Computed values

[r²SCAN+rVV10] SbAs₃ (space group R3m, rhombohedral): perceptual lightness L* = 81, CIELAB a* = 1, CIELAB yellow-blue coordinate b* = -3, chroma (C*_ab) = 3
[r2SCAN] AlIrTi (space group P6̄2m, hexagonal): perceptual lightness L* = 80, CIELAB a* = -3, CIELAB yellow-blue coordinate b* = 2, chroma (C*_ab) = 4
[r2SCAN] CaLaZnSi3 (space group Fmmm): perceptual lightness L* = 68, CIELAB a* = 1, CIELAB yellow-blue coordinate b* = -6, chroma (C*_ab) = 6
[r2SCAN] Ru₅WSc₂B₂ (space group P4/mbm, tetragonal): perceptual lightness L* = 79, CIELAB a* = -2, CIELAB yellow-blue coordinate b* = 0.00, chroma (C*_ab) = 2
[r2SCAN] ordered Cu₃Ge₀.₂₅Si₀.₇₅ (space group P4/mmm, tetragonal): perceptual lightness L* = 90, CIELAB a* = 0.00, CIELAB yellow-blue coordinate b* = 23, chroma (C*_ab) = 23
[r2SCAN] Y2Al3Si (space group Pmm2): perceptual lightness L* = 79, CIELAB a* = 1, CIELAB yellow-blue coordinate b* = 6, chroma (C*_ab) = 6
[r2SCAN] SrMg22Zn6 (space group Fm-3m): perceptual lightness L* = 92, CIELAB a* = -1, CIELAB yellow-blue coordinate b* = 0.00, chroma (C*_ab) = 1
[r2SCAN] Zn₁₁CaSi (space group C2/m, monoclinic): perceptual lightness L* = 89, CIELAB a* = -1, CIELAB yellow-blue coordinate b* = 0.00, chroma (C*_ab) = 1
[r2SCAN] AuY₄PSe₂ (space group P2/m, monoclinic): perceptual lightness L* = 58, CIELAB a* = 1, CIELAB yellow-blue coordinate b* = -5, chroma (C*_ab) = 5
[r2SCAN] Ti5Ta5Si6 (space group Amm2): perceptual lightness L* = 78, CIELAB a* = -2, CIELAB yellow-blue coordinate b* = 3, chroma (C*_ab) = 4
[r2SCAN] VFePd4 (space group Pmmm): perceptual lightness L* = 85, CIELAB a* = 0.00, CIELAB yellow-blue coordinate b* = 0.00, chroma (C*_ab) = 0.00
[r2SCAN] Au₂AgNb (space group P4/mmm, tetragonal): perceptual lightness L* = 84, CIELAB a* = -3, CIELAB yellow-blue coordinate b* = 16, chroma (C*_ab) = 16
[r2SCAN] AuCuNi (space group Cmcm, orthorhombic): perceptual lightness L* = 83, CIELAB a* = -1, CIELAB yellow-blue coordinate b* = 3, chroma (C*_ab) = 3
[r2SCAN] PdMgLaSi₂ (space group I4̄m2, tetragonal): perceptual lightness L* = 73, CIELAB a* = -1, CIELAB yellow-blue coordinate b* = 0.00, chroma (C*_ab) = 1
[r2SCAN] CuRu₅V₄ (space group P4/mmm, tetragonal): perceptual lightness L* = 84, CIELAB a* = -1, CIELAB yellow-blue coordinate b* = -1, chroma (C*_ab) = 1
[r2SCAN] Ga₄Zn₃RhSr₂ (space group P4̄m2, tetragonal): perceptual lightness L* = 83, CIELAB a* = 5, CIELAB yellow-blue coordinate b* = 10, chroma (C*_ab) = 11